According to r2SCAN+rVV10, K3Na2SnP3 [Cmce] has an energy above hull of 0.0 meV/atom, a cohesive energy of 2.67 eV/atom, a density of 2.55 g/cm³ and a formation energy with spin-orbit coupling of -0.544 eV/atom.
At the r²SCAN level, Sc₂BaS₃ [P3̄m1] (remark: metallic, and in good metals electrons carry most of the heat) shows a bulk over shear modulus of 1.73, a longitudinal sound speed of 5.81 km/s, a transverse sound speed of 3.32 km/s, a mean sound speed of 3.69 km/s, a Debye temperature of 395 K and a minimum lattice thermal conductivity of 0.90 W/(m K).
At the r²SCAN level, Y2Ga3Ge [Pmm2] shows a net magnetic moment of 0.00 μB/atom.
According to HSE06, Ga₂In₂SeS₃ [Pm] has an energy of mixing from InGaS2 and InGaSe2 in the P21/m structure of 4.928 meV/atom.
According to PBEsol, wolframite-type TaInO₄ (-1% strain applied along the [100] axis) has a static dielectric constant of 17.6.
At the r²SCAN level, SnAlZr₆ [P6̄m2] shows a states at the Fermi level per eV per atom of its element (Zr 4d) of 0.63, a states at the Fermi level per eV per atom of its element (Al 3p) of 0.29, a states at the Fermi level per eV per atom of its element (Sn 5s) of 0.031 and a states at the Fermi level per eV per atom of its element (Sn 5p) of 0.25.
According to r²SCAN, RhRu₄Zr₅ [P4/mmm] has a volume of 17.4 Å³/atom.
According to r²SCAN, Sr2Mg6Al [C2/m] has a unscreened plasma energy of free electrons of 3.85 eV, a least unscreened plasma energy over polarisations of 3.61 eV, a lowest plasmon of 10.24 eV, a plasmonic quality −ε1/ε2 at 633 nm of 1.0, a sunlight absorbed by an opaque piece of 26 % and a daylight through a 10 nm film of 29 %.